crystal; symmetry; case; theory; heat-capacity-weighted average of the mode Grüneisen parameters at 300 K; constant-pressure heat capacity at 300 K [J/(mol K)]; entropy at 298.15 K [J/(mol K)]; measured
zinc blende CdS; F-43m; -; PBEsol; 0.450; 46.32; 72.48; "CdS (P63mc): Grüneisen parameter 0.61 (298 K), heat capacity 47.6 J/(mol K) (300 K); CdS (greenockite, P63mc): standard entropy 72.2 J/(mol K) (298.15 K)"
diamond cubic Si; -; P = 8 GPa; PBE; 0.124; 19.39; 19.03; "Si (Fd-3m) at ambient pressure: Grüneisen parameter 0.44 (single crystal, 300 K), heat capacity 19.9 J/(mol K) (300 K, listed as cv); Si (cubic, Fd-3m) at ambient pressure: standard entropy 19 J/(mol K)"